Simulation summary

Sr2AgGe2Si (Fmmm, #69) by r²SCAN => principal component of the electric field gradient at the silicon site 2.16 ×10²¹ V/m², asymmetry parameter η of the Si EFG tensor 0.32
thorium diselenide (Pnma, #62), holes by r2SCAN + spin-orbit coupling (remark: The undoped crystal's own electrons and holes change the coefficient by 10 μV/K or more up to 10¹⁸ per cm³ at 900 K, and the second set's often at heavier doping and lower temperature too. Those values hang on the gap, and on giving electrons and holes the same relaxation time. r2SCAN usually makes a gap too narrow. HSE06 gives these bands a gap of 1.03 eV) => S at carrier concentration 1e+18 cm⁻³ and T = 300 K 414 μV/K, S at carrier concentration 1e+19 cm⁻³ and T = 300 K 231 μV/K, S at carrier concentration 1e+20 cm⁻³ and T = 300 K 117 μV/K, S at carrier concentration 1e+21 cm⁻³ and T = 300 K 50 μV/K